* Ir4WMoSi2 [P4/mmm]: PET-OMat-S (machine-learned potential) unit cell volume 112.9 Å³, number of formula units Z 1